First-principles data

compound & space group & system & method & remark & result \\
\hline
Cs2RbFeCl6 & Fm-3m & - & r2SCAN+U+rVV10 & - & volume 31.9 Å³ per atom \\
Fr2Al2As2O7 & #44 & - & DFT (r2SCAN) & - & field gradient Vzz (Al) -1.06 ×10²¹ V/m²; field gradient's asymmetry (Al) 0.10; quadrupole coupling size (Al) 3.77 MHz; highest NQR line (Al) 1.13 MHz; field gradient Vzz (As) -24.5 ×10²¹ V/m²; field gradient's asymmetry (As) 0.06 \\
amorphous Cu68N32 & - & - & DFT (r2SCAN) & a learned potential made the glass & Kubo-Greenwood resistivity at 300 K 424 μΩ cm \\
Ca2SiAs4S10 & P-1 & no spin & DFT (r2SCAN) & - & formation energy -0.76 eV per atom \\
AgMnCl5 & Cc & - & r2SCAN+U+rVV10 & - & electron density of states mass 6.5 m_e; effective density of conduction states at 300 K 4.2e+20 per cm³; distance to the next conduction band of its spin 0.39 eV; hole mass 5.3 m_e; hole density of states mass 7.8 m_e; effective density of valence states at 300 K 5.5e+20 per cm³ \\
EuMg(CO3)2 & #148 & - & DFT (r2SCAN) & - & mean electron effective mass 1.10 electron masses \\
MnSc2Se4 & Fd-3m & - & r2SCAN+rVV10 & - & density 4.51 g/cm³; cohesive energy 4.92 eV/atom \\
BNH5F & #36 & - & HSE06+BSE & - & binding energy of the lowest direct exciton 2.233 eV; energy of the lowest bright exciton 5.542 eV; onset of strong absorption (10 per μm) 5.514 eV; reflectance at 589 nm 5.306 %; refractive index at 589 nm 1.599 \\